Simulation summary

## Ni5(TeO3)4Cl2 (C2/c)
r2SCAN+U+rVV10 results
distance to the convex hull: 11 meV/atom
D_calc: 5.28 g cm⁻³
energy of formation including the spin-orbit interaction: -1.172 eV per atom

## Nb5Ga13 (Cmmm), hole-type charge carriers
HSE06+SOC results
thermopower at 900 K for a doping level of 1e+18 cm⁻³: 27 μV K⁻¹
thermopower at 900 K for a doping level of 1e+19 cm⁻³: 27 μV K⁻¹
thermopower at 900 K for a doping level of 1e+20 cm⁻³: 27 μV K⁻¹
thermopower at 900 K for a doping level of 1e+21 cm⁻³: 25 μV K⁻¹